DFT results

Task: estimate the PET-OMat-S (machine-learned potential) result for AlGa2In2Sb5 (C222_1).
Answer: cell volume (40 atoms) 1303 Å³

Task: estimate the PBE+D3(BJ) result for ordered In0.5Ga0.5Se (R3m).
Answer: cell volume (hexagonal axes, 12 atoms) 320.7 Å³

Q: What does DFT-r2SCAN give for Hf2CuCd (P4/nmm)?
A: The unit cell volume is 151.8 Å³ and the number of formula units Z is 2.

Task: estimate the DFT (LDA) result for P2Ru2Ti (I4/mmm).
Answer: unit cell volume 136.8 Å³ and number of formula units Z 2

Task: estimate the DFT-PBEsol result for AcF3 (Pmmn).
Answer: cell volume V (8 atoms) 107.5 Å³

Q: What does DFT-r2SCAN give for AlO4V (P2_1/c)?
A: The conventional cell volume (Z = 4) is 393.6 Å³ and the volume per atom is 16.40 Å³.

Task: estimate the r2SCAN+D4 result for Cl2Zr (P-1).
Answer: unit cell volume (18 atoms) 404.6 Å³ and volume per atom 22.48 Å³

Q: What does DFT-r2SCAN give for Nb2O8Pu (C2/m)?
A: The cell volume V is 275.2 Å³ and the number of atoms in the cell is 22.

Task: estimate the DFT-r2SCAN result for AlLiPd2 (Fm-3m).
Answer: volume of the unit cell (16 atoms) 214.2 Å³

Q: What does DFT-PBEsol give for AuBiCu2Se4 (I-42m)?
A: The unit-cell volume is 386.1 Å³ and the number of formula units Z is 2.

Task: estimate the r2SCAN+rVV10 result for InNi2Y2 (Immm).
Answer: unit cell volume 196.9 Å³, number of atoms in the cell 10 and volume per atom 19.69 Å³

Task: estimate the DFT-r2SCAN result for CSi7 (R3).
Answer: volume of the conventional unit cell (hexagonal axes) 380.6 Å³, number of atoms in the cell 24 and volume per atom 15.86 Å³

Q: What does DFT-PBE give for Cu2GaO4Sc (P-3m1)?
A: The unit-cell volume is 98.44 Å³ and the number of formula units Z is 1.

Q: What does DFT-PBEsol give for MgPbSe3Sn (I4mm)?
A: The unit cell volume (12 atoms) is 306.6 Å³ and the volume per atom is 25.55 Å³.

Q: What does DFT-PBE give for GeS6SrTe (P-31m)?
A: The conventional cell volume is 461.3 Å³, the number of atoms in the cell is 18 and the volume per atom is 25.63 Å³.

Q: What does r2SCAN+U give for Al2CaMnO6 (P2_1/c)?
A: The unit cell volume is 782.4 Å³ and the number of atoms in the cell is 80.